First-principles data

At the HSE06 level, LiIn$_{2}$AsS$_{2}$ (space group I$\bar{4}$m2, tetragonal) shows a magnetic moment per formula unit of 0.00 μB.

According to r2SCAN, CaTiRhAgBi3 (space group Pmm2) has a magnetic moment per formula unit of 0.00 μB.

According to r2SCAN, ThFe3Ni2 (space group P6/mmm) has a magnetic moment per formula unit of 8.08 μB.

According to r2SCAN, ThCr2Si2-type LaCo$_{2}$Si$_{2}$ has a magnetic moment per formula unit of 0.00 μB.

At the PBEsol+SOC level, TaNbMnRu$_{3}$ (space group I4/mmm, tetragonal) (remark: another spin order may be lower) shows a magnetic moment per formula unit of 4.35 μB.

At the r2SCAN level, BaMnRhO$_{6}$ (space group P312, trigonal) shows a magnetic moment per formula unit of 0.00 μB.

At the r2SCAN level, cubic lanthanum iron oxide (remark: another spin order may be lower) shows a magnetic moment per formula unit of 4.25 μB.

At the PBE level, PaHf$_{2}$O$_{6}$ (space group P4$_{2}$/mnm, tetragonal) shows a magnetic moment per formula unit of 1.00 μB.

According to r2SCAN+U+rVV10, Mn3Cl8 (space group C2/m) has a magnetic moment per formula unit of 0.00 μB.

At the r2SCAN level, MnS2 (space group R-3m) (remark: the magnetic order is undecided) shows a magnetic moment per formula unit of 3.0 μB.

At the HSE06 level, Ba$_{3}$IrO$_{6}$ (space group C2/m, monoclinic) (remark: not the ground state) shows a magnetic moment per formula unit of 3.0 μB.

At the PBE level, Nb2Fe21C6 (space group Fm-3m) (remark: another spin order may be lower) shows a magnetic moment per formula unit of 36.37 μB.

According to PBE, LaPt$_{2}$BeSi (space group P4/nmm, tetragonal) has a magnetic moment per formula unit of 0.00 μB.

At the r2SCAN level, Re$_{2}$BeB$_{2}$ (space group Cmmm, orthorhombic) shows a magnetic moment per formula unit of 0.00 μB.

According to r2SCAN, Sc$_{4}$Zr$_{3}$WN$_{8}$ (space group R$\bar{3}$m, rhombohedral) has a magnetic moment per formula unit of 0.00 μB.

At the v2-sregTM level, iron monoaluminide (FeAl) (space group Pm$\bar{3}$m, cubic) (remark: other calculations of this phase find no net moment) shows a magnetic moment per formula unit of 0.67 μB.